First-principles data

Mn<sub>7</sub>Pd<sub>9</sub> in I4/mmm, isolated Rh solute atom by DFT (r2SCAN) (remark: it replaces Pd; with a chemical potential of -0.35 eV for the replaced atom) -> heat of solution ΔH<sub>sol</sub> from the pure element 0.11 eV
Ga<sub>2</sub>Ti<sub>7</sub>O<sub>6</sub> in C2/m, dilute N-on-O substitution by DFT (r2SCAN) (remark: with a chemical potential of -4.88 eV for the replaced atom) -> heat of solution ΔH<sub>sol</sub> from the pure element -2.74 eV